Calculated properties

When orthorhombic Cd₄HgSeTe₄ (#44) is calculated with HSE06, the conventional cell volume is 681.1 Å³ and the number of formula units Z is 2.

We ran HSE06 on NaCl-type ScP and found that its conventional cell volume is 149.5 Å³ and its number of formula units Z is 4.

When Sr2TiSnO6 (Fm-3m) is calculated with r2SCAN+SOC, the conventional cell volume is 505.9 Å³ and the number of formula units Z is 4.

We ran r2SCAN+D3(BJ)-ATM on tetragonal CeSnO₄ (#123) and found that its conventional cell volume is 73.02 Å³ and its number of formula units Z is 1.

We ran PBEsol on monoclinic Ca₂Cu₄Te₃Se (#8) and found that its conventional cell volume is 437.9 Å³ and its number of formula units Z is 2.

When cubic TiO₂ (#227) is calculated with PBEsol, the conventional cell volume (Z = 8) is 582.2 Å³.

When trigonal Te₂MoO₉ (#164) is calculated with PET-OMat-S (machine-learned potential), the conventional cell volume (Z = 1) is 166.7 Å³.

When monoclinic ZrNbSe₄ (#10) is calculated with rev-vdW-DF2, the conventional cell volume is 138.8 Å³, the number of atoms in the cell is 6 and the volume per atom is 23.13 Å³.